DFT results

Compound  Symmetry  System  Functional  Remark  Result
Ta2Ti2WRu3  P4mm  2 + 2 superlattice  HISS+SOC  -  V/N 15 Å3/atom
BaCu$_{2}$Ga$_{2}$Y  P$\bar{3}$m1, no. 164  -  DFT (PBEsol)  -  DOS near E$_{F}$ (about ±0.2 eV) 0.718 states/eV per atom
Fe3As  P63/mmc  (10-10) surface, 8.7 Å film  DFT (r2SCAN)  doubtful  work function 4.6 eV
FeHf$_{3}$Ru$_{2}$  P4/mmm, no. 123  -  DFT (r2SCAN)  -  free-carrier plasma frequency 3.40 eV; v$_{F}$,rms 5.55 ×10⁵ m/s; ρ$_{0λ}$ product 25.3 ×10⁻¹⁶ Ω m²; ω$_{p}$,min 2.61 eV; ω$_{p}$,max 3.74 eV; figure of merit ρλ along the optimal transport axis 20.7 ×10⁻¹⁶ Ω m²
B$_{4}$CuO$_{10}$Y$_{2}$  P2$_{1}$/c, no. 14  at T = 600 K  DFT (r2SCAN)  -  phonon frequency below which 50% of the heat is carried for a grain size of 100 nm 102 1/cm; phonon frequency below which 90% of the heat is carried for a grain size of 100 nm 728 1/cm
HgCd2Se2S  Cmc21  -  r²SCAN+rVV10  -  nearest-neighbour bond length d(Cd–S) 2.53 Å; nearest-neighbour bond length d(Hg–S) 2.55 Å; nearest-neighbour bond length d(Cd–Se) 2.64 Å
Ag$_{6}$Al$_{4}$Mg$_{7}$Se$_{16}$  I$\bar{4}$3m, no. 217  -  r²SCAN+rVV10  -  mass density 4.47 g/cm³; cohesive energy (E$_{coh}$) 3.63 eV/atom
FeTa(110)  Pm$\bar{3}$m, no. 221  10.7 Å thick layer  DFT (PBEsol)  -  DOS near E$_{F}$ (about ±0.2 eV) 0.826 states/eV per atom; DOS spin polarization near E$_{F}$ 39.54 %; largest local spin magnetic moment μ$_{spin}$ 0.951 Bohr magnetons; magnetocrystalline anisotropy energy (MAE, easy axis positive) 0.025 meV atom⁻¹; MAE per unit area of the film (positive for easy axis) 0.310 mJ/m²; m$_{L}$ (most magnetic element) 0.023 Bohr magnetons